Computed values

1. Cs2ZrBr5I (space group I4mm): GGA-PBEsol cell volume 657.7 Å³, number of atoms in the cell 18
2. AgInGeO4 (space group I-4): SevenNet-l3i5 (machine-learned potential) cell volume (14 atoms) 239.8 Å³, volume per atom 17.13 Å³
3. RuAl2 (space group I4/mmm): MACE-MPA-0 (machine-learned potential) cell volume (6 atoms) 82.71 Å³
4. SrTiN2 (space group P4/nmm): GGA-PBE cell volume (8 atoms) 117.6 Å³
5. K2SrTeI2 (space group Ibam): r²SCAN+rVV10 cell volume (Z = 8) 1953 Å³
6. 1T'''-MoS2: r²SCAN+rVV10 cell volume 165.4 Å³, number of formula units Z 3
7. Cs2AgPbBr3Cl3 (space group Fmm2): GGA-PBEsol cell volume (40 atoms) 1283 Å³
8. PtCu3Al8 (space group C222): EAM (force field) cell volume (24 atoms) 384.5 Å³
9. Y2NiIr (space group Fm-3m): r²SCAN cell volume 313.3 Å³, number of atoms in the cell 16
10. ErYZnCd (space group F-43m): PET-OMat-S (machine-learned potential) cell volume (Z = 4) 390.9 Å³, volume per atom 24.43 Å³
11. cubic BaF2: MS2 cell volume 241.6 Å³, number of atoms in the cell 12
12. Ba3Bi2O7 (space group I4/mmm): r²SCAN cell volume (24 atoms) 424.3 Å³, volume per atom 17.68 Å³
13. Lu2TaNbO8 (space group P2): r²SCAN cell volume 142.5 Å³, number of formula units Z 1
14. SrCu2SiS3Se (space group P1): PET-MAD-S 1.6 (machine-learned potential) cell volume 170.2 Å³, number of atoms in the cell 8
15. W3Pb (space group Pm-3n): PET-OMAD-S (machine-learned potential) cell volume 136.7 Å³, number of formula units Z 2
16. AgNaClBr (space group P3m1): PET-OMat-S (machine-learned potential) cell volume (4 atoms) 124.8 Å³
17. full-Heusler HfRu2Sn: r²SCAN cell volume 262.5 Å³, number of formula units Z 4, volume per atom 16.41 Å³
18. Sn2Se5 (space group P1): r²SCAN+rVV10 cell volume 186.5 Å³, number of atoms in the cell 7
19. HfO2 (space group P42/nmc): GGA-PBE cell volume (Z = 2) 67.96 Å³
20. CaBeZn2S4 (space group P3m1): PET-OMat-S (machine-learned potential) cell volume 168.7 Å³, number of formula units Z 1
21. KYS2 (space group R-3m): GGA-PBE cell volume (hexagonal axes) 312.8 Å³, number of formula units Z 3
22. ZrTiN2 (space group R-3m): GGA-PBEsol cell volume (hexagonal axes) 126.6 Å³, number of formula units Z 3
23. LaRhPd2Al4 (space group R-3m): r²SCAN cell volume (hexagonal axes, Z = 3) 432.5 Å³
24. CoCuO4 (space group Cmmm): GGA-PBE (remark: doubtful) cell volume 117.1 Å³, number of formula units Z 2, volume per atom 9.755 Å³